Computed values

Rb2KPuO5 in Immm by r²SCAN → elastic tensor component C44 16.9 GPa, elastic tensor component C55 11.2 GPa, elastic tensor component C66 2.2 GPa
tetragonal Mg4NiCu in P4/mcc, #124 by r²SCAN → elastic tensor component C11 91.4 GPa, elastic tensor component C12 61.7 GPa, elastic tensor component C13 37.7 GPa, elastic tensor component C33 111 GPa, elastic tensor component C44 33.8 GPa, elastic tensor component C66 43.3 GPa
La6C2NSe3 in C2/m by r²SCAN → elastic tensor component C46 12.6 GPa
monoclinic Mg(BF4)F in C2/c, #15 by r²SCAN → elastic tensor component C11 113 GPa, elastic tensor component C12 12.6 GPa, elastic tensor component C13 44.8 GPa, elastic tensor component C22 29.2 GPa, elastic tensor component C23 8.2 GPa, elastic tensor component C33 107 GPa
trigonal VW4Mo in P-3m1, #164 by r²SCAN → elastic tensor component C11 469 GPa, elastic tensor component C12 197 GPa, elastic tensor component C13 210 GPa, elastic tensor component C33 465 GPa, elastic tensor component C44 150 GPa, elastic tensor component C14 21.8 GPa
monoclinic Ba2YS3 in C2/m, #12 by r2SCAN+rVV10 → elastic tensor component C11 106 GPa, elastic tensor component C12 31.7 GPa, elastic tensor component C13 44.6 GPa, elastic tensor component C22 106 GPa, elastic tensor component C23 44.5 GPa, elastic tensor component C33 97.1 GPa
Sc2Zr3Co2 in C2/m by r²SCAN → elastic tensor component C44 45.8 GPa, elastic tensor component C55 34.5 GPa, elastic tensor component C66 53.7 GPa, elastic tensor component C15 -0.5 GPa, elastic tensor component C25 2.8 GPa, elastic tensor component C35 2.5 GPa
U4Al7Si5 in I4/mmm by r²SCAN → elastic tensor component C11 164 GPa, elastic tensor component C12 43.3 GPa, elastic tensor component C13 39.5 GPa, elastic tensor component C33 164 GPa, elastic tensor component C44 86.0 GPa, elastic tensor component C66 86.0 GPa
monoclinic TaVSe3 in C2/m, #12 by r2SCAN+rVV10 → elastic tensor component C44 59.9 GPa, elastic tensor component C55 5.8 GPa, elastic tensor component C66 13.7 GPa, elastic tensor component C15 2.2 GPa, elastic tensor component C25 2.2 GPa, elastic tensor component C35 -2.2 GPa
BaZnGa in Imm2 by r²SCAN → elastic tensor component C44 14.9 GPa, elastic tensor component C55 25.8 GPa, elastic tensor component C66 12.9 GPa
monoclinic Sc2Ti4O9 in Cc, #9 by r2SCAN+U and HSE06 → elastic tensor component C44 86.6 GPa, elastic tensor component C55 78.0 GPa, elastic tensor component C66 75.1 GPa, elastic tensor component C15 1.1 GPa, elastic tensor component C25 5.5 GPa, elastic tensor component C35 4.4 GPa
trigonal SrMgAu2Zn2 in P-3m1, #164 by r²SCAN → elastic tensor component C11 130 GPa, elastic tensor component C12 66.9 GPa, elastic tensor component C13 36.8 GPa, elastic tensor component C33 80.9 GPa, elastic tensor component C44 19.6 GPa, elastic tensor component C14 0.4 GPa
monoclinic Cs2SiSe2S in C2/m, #12 by r2SCAN+rVV10 → elastic tensor component C11 29.5 GPa, elastic tensor component C12 4.6 GPa, elastic tensor component C13 12.0 GPa, elastic tensor component C22 40.3 GPa, elastic tensor component C23 6.4 GPa, elastic tensor component C33 37.4 GPa
Ca3Co2O7 in Cc by r2SCAN+U → elastic tensor component C44 80.5 GPa, elastic tensor component C55 76.4 GPa, elastic tensor component C66 87.3 GPa, elastic tensor component C15 -0.3 GPa, elastic tensor component C25 -0.4 GPa, elastic tensor component C35 1.3 GPa
Y6GeSe5 in C2/m by r²SCAN → elastic tensor component C46 24.0 GPa
monoclinic V2I3Br in C2/m, #12 by r2SCAN+U+rVV10 → elastic tensor component C11 24.0 GPa, elastic tensor component C12 10.8 GPa, elastic tensor component C13 16.2 GPa, elastic tensor component C22 62.1 GPa, elastic tensor component C23 10.3 GPa, elastic tensor component C33 32.1 GPa
rhombohedral FeCu2Al4 in R-3m, #166 by r²SCAN → elastic tensor component C11 242 GPa, elastic tensor component C12 75.0 GPa, elastic tensor component C13 45.0 GPa, elastic tensor component C33 270 GPa, elastic tensor component C44 76.1 GPa, elastic tensor component C14 -14.6 GPa
orthorhombic CaMnNb2N4 in Cmcm, #63 by r²SCAN → elastic tensor component C11 356 GPa, elastic tensor component C12 135 GPa, elastic tensor component C13 98.2 GPa, elastic tensor component C22 392 GPa, elastic tensor component C23 114 GPa, elastic tensor component C33 338 GPa
Pd3PtIn4 in R3 by r²SCAN → elastic tensor component C15 0.7 GPa
tetragonal Fe2MnAl in P4/mmm, #123 by r²SCAN → elastic tensor component C11 166 GPa, elastic tensor component C12 168 GPa, elastic tensor component C13 110 GPa, elastic tensor component C33 258 GPa, elastic tensor component C44 94.7 GPa
monoclinic C14H8N6Ni2 in C2/c, #15 by r2SCAN+rVV10 → elastic tensor component C44 9.0 GPa, elastic tensor component C55 28.6 GPa, elastic tensor component C66 13.2 GPa, elastic tensor component C15 -15.9 GPa, elastic tensor component C25 -1.6 GPa, elastic tensor component C35 -8.7 GPa
Ca2Au3Al in Cm by r²SCAN → elastic tensor component C44 24.2 GPa, elastic tensor component C55 24.1 GPa, elastic tensor component C66 28.5 GPa, elastic tensor component C15 7.2 GPa, elastic tensor component C25 14.6 GPa, elastic tensor component C35 4.2 GPa
SrMg2ZnGa in I4mm by r²SCAN → elastic tensor component C11 48.4 GPa, elastic tensor component C12 39.5 GPa, elastic tensor component C13 36.9 GPa, elastic tensor component C33 55.4 GPa, elastic tensor component C44 30.0 GPa, elastic tensor component C66 28.4 GPa
triclinic TiV3Mo3 in P-1, #2 by r²SCAN → elastic tensor component C44 67.6 GPa, elastic tensor component C55 80.9 GPa, elastic tensor component C66 72.6 GPa, elastic tensor component C14 6.5 GPa, elastic tensor component C15 -3.0 GPa, elastic tensor component C16 1.3 GPa
monoclinic Bi12MnO20 in C2, #5 by r2SCAN+U → elastic tensor component C11 87.9 GPa, elastic tensor component C12 19.6 GPa, elastic tensor component C13 50.4 GPa, elastic tensor component C22 108 GPa, elastic tensor component C23 34.0 GPa, elastic tensor component C33 104 GPa
monoclinic Sc4In5Ga2 in P2/m, #10 by r²SCAN → elastic tensor component C11 128 GPa, elastic tensor component C12 46.1 GPa, elastic tensor component C13 49.4 GPa, elastic tensor component C22 89.7 GPa, elastic tensor component C23 70.9 GPa, elastic tensor component C33 116 GPa
monoclinic Sr2AgAuO4 in C2/m, #12 by r²SCAN → elastic tensor component C11 141 GPa, elastic tensor component C12 84.7 GPa, elastic tensor component C13 73.0 GPa, elastic tensor component C22 169 GPa, elastic tensor component C23 48.8 GPa, elastic tensor component C33 125 GPa
ussingite (Na2AlSi3O8(OH)) by r²SCAN → elastic tensor component C44 40.1 GPa, elastic tensor component C55 39.4 GPa, elastic tensor component C66 34.4 GPa, elastic tensor component C14 -5.0 GPa, elastic tensor component C15 6.0 GPa, elastic tensor component C16 8.8 GPa
tetragonal Y5Ru4Zn in P4/mmm, #123 by r²SCAN → elastic tensor component C11 185 GPa, elastic tensor component C12 62.2 GPa, elastic tensor component C13 64.1 GPa, elastic tensor component C33 148 GPa, elastic tensor component C44 37.2 GPa, elastic tensor component C66 37.2 GPa
monoclinic Ca2Cu(PO4)2 in C2/m, #12 by r²SCAN → elastic tensor component C46 5.0 GPa
triclinic BiCoVO5 in P-1, #2 by r2SCAN+U → elastic tensor component C24 4.5 GPa, elastic tensor component C25 7.0 GPa, elastic tensor component C26 2.9 GPa, elastic tensor component C34 4.1 GPa, elastic tensor component C35 -20.5 GPa, elastic tensor component C36 8.9 GPa
monoclinic BaSrBi2O6 in P21, #4 by r²SCAN → elastic tensor component C44 54.2 GPa, elastic tensor component C55 46.3 GPa, elastic tensor component C66 62.4 GPa, elastic tensor component C15 -1.6 GPa, elastic tensor component C25 -5.2 GPa, elastic tensor component C35 7.8 GPa